Simulation summary

- Mg3RhIn3Ge2 (P-62m): r2SCAN Rh 4d electron count per atom (filled states) 8.6, mean energy of the filled rhodium 4d states measured from the Fermi level -2.35 eV, In 5s electron count per atom (filled states) 1.2, mean energy of the filled indium 5s states measured from the Fermi level -5.92 eV, In 5p electron count per atom (filled states) 2.3, mean energy of the filled indium 5p states measured from the Fermi level -3.61 eV
- monoclinic C₃H₁₀NI (P2₁/m, No. 11): r2SCAN+rVV10 C 2p electron count per atom (filled states) 3.1, occupied C 2p band centre relative to the VBM -5.50 eV, H 1s electron count per atom (filled states) 0.7, occupied H 1s band centre relative to the VBM -5.78 eV, N 2p electron count per atom (filled states) 2.9, occupied N 2p band centre relative to the VBM -7.20 eV
- rhombohedral ZnNiF₆ (R-3, No. 148): r2SCAN+U Zn 3d electron count per atom (filled states) 9.9, occupied Zn 3d band centre relative to the VBM -2.73 eV, Ni 3d electron count per atom (filled states) 7.7, occupied Ni 3d band centre relative to the VBM -3.65 eV, F 2p electron count per atom (filled states) 5.6, occupied F 2p band centre relative to the VBM -2.11 eV
- trigonal Rb₃KCu₂F₉ (P-3m1, No. 164): r2SCAN Rb 4p electron count per atom (filled states) 6.0, occupied Rb 4p band centre relative to the VBM -8.90 eV, K 3p electron count per atom (filled states) 6.0, occupied K 3p band centre relative to the VBM -11.24 eV, Cu 3d electron count per atom (filled states) 8.9, occupied Cu 3d band centre relative to the VBM -3.35 eV
- monoclinic K₄B₁₀O₁₅(OH)₄ (C2/c, No. 15): r2SCAN K 3p electron count per atom (filled states) 6.0, occupied K 3p band centre relative to the VBM -11.05 eV, H 1s electron count per atom (filled states) 0.4, occupied H 1s band centre relative to the VBM -6.39 eV, B 2p electron count per atom (filled states) 1.1, occupied B 2p band centre relative to the VBM -5.03 eV
- trigonal LaMgZn₂Si₂ (P-3m1, No. 164): r2SCAN Si 3p electron count per atom (filled states) 3.7, mean energy of the filled silicon 3p states measured from the Fermi level -3.17 eV
- KBiW2O8 (C2/c): r2SCAN K 3p electron count per atom (filled states) 6.0, occupied K 3p band centre relative to the VBM -11.94 eV, Bi 6s electron count per atom (filled states) 1.8, occupied Bi 6s band centre relative to the VBM -7.86 eV, Bi 6p electron count per atom (filled states) 1.1, occupied Bi 6p band centre relative to the VBM -4.43 eV
- monoclinic Hf₂ZnGe₂ (C2/m, No. 12): r2SCAN Hf 5d electron count per atom (filled states) 3.3, mean energy of the filled hafnium 5d states measured from the Fermi level -2.76 eV, Zn 3d electron count per atom (filled states) 9.9, mean energy of the filled zinc 3d states measured from the Fermi level -8.39 eV, Ge 4s electron count per atom (filled states) 1.3, mean energy of the filled germanium 4s states measured from the Fermi level -9.90 eV
- CaMgGe (Pnma): r2SCAN Ge 4s electron count per atom (filled states) 1.7, occupied Ge 4s band centre relative to the VBM -8.44 eV, Ge 4p electron count per atom (filled states) 4.5, occupied Ge 4p band centre relative to the VBM -2.10 eV
- Sr2AuSn6 (Amm2): r2SCAN Au 5d electron count per atom (filled states) 9.7, mean energy of the filled gold 5d states measured from the Fermi level -5.33 eV, Sn 5s electron count per atom (filled states) 1.6, mean energy of the filled tin 5s states measured from the Fermi level -7.20 eV, Sn 5p electron count per atom (filled states) 2.9, mean energy of the filled tin 5p states measured from the Fermi level -2.58 eV
- tetragonal SrGa₄Sn₄ (P4₂/nmc, No. 137): r2SCAN Ga 4s electron count per atom (filled states) 1.2, mean energy of the filled gallium 4s states measured from the Fermi level -6.06 eV, Ga 4p electron count per atom (filled states) 2.1, mean energy of the filled gallium 4p states measured from the Fermi level -3.82 eV, Sn 5s electron count per atom (filled states) 1.6, mean energy of the filled tin 5s states measured from the Fermi level -6.56 eV
- triclinic C₁₀H₁₃NOS (P-1, No. 2): r2SCAN+rVV10 N 2p electron count per atom (filled states) 3.6, occupied N 2p band centre relative to the VBM -6.33 eV, S 3p electron count per atom (filled states) 4.4, occupied S 3p band centre relative to the VBM -1.41 eV
- triclinic C₁₄H₁₀N₂O₂ (P-1, No. 2): r2SCAN+rVV10 N 2p electron count per atom (filled states) 3.2, occupied N 2p band centre relative to the VBM -5.12 eV
- monoclinic C₁₆H₁₄CaO₈ (C2/c, No. 15): r2SCAN+rVV10 H 1s electron count per atom (filled states) 0.6, occupied H 1s band centre relative to the VBM -5.66 eV, C 2p electron count per atom (filled states) 2.7, occupied C 2p band centre relative to the VBM -4.56 eV, O 2p electron count per atom (filled states) 4.8, occupied O 2p band centre relative to the VBM -3.02 eV
- tetragonal Sr₂Pd₄PtSb₃ (P-4m2, No. 115): r2SCAN Sb 5p electron count per atom (filled states) 3.7, mean energy of the filled antimony 5p states measured from the Fermi level -3.37 eV
- triclinic C₁₄H₁₄N₂ (P-1, No. 2): r2SCAN+rVV10 C 2p electron count per atom (filled states) 2.9, occupied C 2p band centre relative to the VBM -5.30 eV, H 1s electron count per atom (filled states) 0.7, occupied H 1s band centre relative to the VBM -6.42 eV, N 2p electron count per atom (filled states) 3.4, occupied N 2p band centre relative to the VBM -5.69 eV
- monoclinic BiInBr₄ (C2/c, No. 15): r2SCAN+rVV10 Bi 6s electron count per atom (filled states) 2.0, occupied Bi 6s band centre relative to the VBM -10.28 eV, Bi 6p electron count per atom (filled states) 2.0, In 5s electron count per atom (filled states) 1.9, occupied In 5s band centre relative to the VBM -2.31 eV, In 5p electron count per atom (filled states) 0.9
- hexagonal Ta₅N₆ (P6₃/mcm, No. 193): r2SCAN Ta 5d electron count per atom (filled states) 3.2, mean energy of the filled tantalum 5d states measured from the Fermi level -5.09 eV, N 2p electron count per atom (filled states) 4.1, mean energy of the filled nitrogen 2p states measured from the Fermi level -6.07 eV
- monoclinic Cs₃AlP₂ (P2₁/c, No. 14): r2SCAN+rVV10 Cs 5p electron count per atom (filled states) 5.9, occupied Cs 5p band centre relative to the VBM -9.46 eV, Al 3p electron count per atom (filled states) 1.9, P 3p electron count per atom (filled states) 4.4, occupied P 3p band centre relative to the VBM -1.27 eV
- orthorhombic CsCdMoF₆ (Imma, No. 74): r2SCAN+U Cs 5p electron count per atom (filled states) 6.0, occupied Cs 5p band centre relative to the VBM -7.39 eV, Cd 4d electron count per atom (filled states) 9.9, occupied Cd 4d band centre relative to the VBM -6.67 eV, Mo 4d electron count per atom (filled states) 3.8, occupied Mo 4d band centre relative to the VBM -2.47 eV
- monoclinic Rb₂Cu₂HfSe₄ (C2/m, No. 12): r2SCAN+rVV10 Rb 4p electron count per atom (filled states) 6.0, occupied Rb 4p band centre relative to the VBM -12.14 eV, Cu 3d electron count per atom (filled states) 9.8, occupied Cu 3d band centre relative to the VBM -2.39 eV, Hf 5d electron count per atom (filled states) 2.7, Se 4p electron count per atom (filled states) 4.9
- monoclinic Y₈Rh₅C₁₂ (C2/m, No. 12): r2SCAN Y 4d electron count per atom (filled states) 1.9, mean energy of the filled yttrium 4d states measured from the Fermi level -3.44 eV, Rh 4d electron count per atom (filled states) 8.2, mean energy of the filled rhodium 4d states measured from the Fermi level -2.64 eV, C 2p electron count per atom (filled states) 3.2, mean energy of the filled carbon 2p states measured from the Fermi level -5.20 eV
- monoclinic RaSrAm₂O₆ (P2₁/m, No. 11): r2SCAN Am 6d electron count per atom (filled states) 1.5, occupied Am 6d band centre relative to the VBM -3.81 eV, Am 5f electron count per atom (filled states) 5.9, occupied Am 5f band centre relative to the VBM -1.34 eV, O 2p electron count per atom (filled states) 4.9, occupied O 2p band centre relative to the VBM -3.04 eV
- monoclinic La₃Pd₃Ag (C2/m, No. 12): r2SCAN Ag 4d electron count per atom (filled states) 9.8, mean energy of the filled silver 4d states measured from the Fermi level -5.11 eV